DFT results

compound; space group; case; functional; remark; result
HfO2; Pca21; Mg on Hf's site next to Ti on Hf's site; PBE0; -; "binding energy ((Mg_Hf-Ti_Hf)′′ from Mg_Hf′′ + Ti_Hf×, positive = bound) 0.25 eV; binding energy ((Mg_Hf-Ti_Hf)′′′ from Mg_Hf′′ + Ti_Hf′, positive = bound) -0.23 eV"
bixbyite In2O3; Ia-3; Zn on In's site next to Zr on In's site; HSE06 hybrid DFT; the host may rearrange around Zn_In(+1); binding energy (Fermi level at the host's own trapped hole's level, positive = bound) -0.25 eV
aluminum nitride; -; vacancy–germanium defect pair (Vac_N–Ge_Al); HSE06 hybrid DFT; a lower state of Ge_Al–v_N(-3) may be missing; binding energy ((Ge_Al-Vac_N)′′′ from Ge_Al′ + Vac_N′′, positive = bound) 3.27 eV
zircon-type hafnium orthosilicate; -; hydrogen–nitrogen defect pair (H_i–N_O); r2SCAN meta-GGA; N_O–H_i(-2) is lower with its parts further apart; binding energy ((N_O-H_i)′′ from N_O′ + H_i′, positive = bound) -0.47 eV